Calculated properties

Within HSE06 hybrid DFT, wurtzite cadmium oxide is found to have a net moment per formula unit of 0.00 μB.

Within r2SCAN meta-GGA, Zr3Cu5 intermetallic in P2_1 (remark: the magnetic order is undecided) is found to have a magnetic moment of 0.31 μB/formula unit.

Within r²SCANh, Zn5Sn4Ta2O18 in R-3 is found to have a magnetic moment of 0.00 μB/formula unit.

Ta2Nb5C3Te8 in P-3m1 was studied in DFT (PBE), where its net magnetic moment equals 0.00 μB per formula unit.

Within r2SCAN meta-GGA, MgTaN2 (magnesium tantalum nitride) in P6_3/mmc is found to have a magnetic moment of 0.00 μB/formula unit.

Within r2SCAN meta-GGA, CsRbY2Ti3O10 in P-1 is found to have a net magnetic moment of 0.00 μB/formula unit.

Within HISS, TiCu3 intermetallic in Pm-3m is found to have a total magnetic moment of 2.59 μB/formula unit.

V2Rh2Pd in Cmcm was studied in DFT (PBE) (remark: another spin order may be lower), where its net magnetic moment per formula unit equals 1.69 μB.